AsNbSe5 in P21/m, monoclinic / rVV10 / lowest zone-centre optic mode frequency (negative when imaginary): 45.66 1/cm
CaHgIn2F10 in P-1 / SevenNet-0 (machine-learned potential) / lowest zone-centre optic mode frequency (negative when imaginary): 53.16 1/cm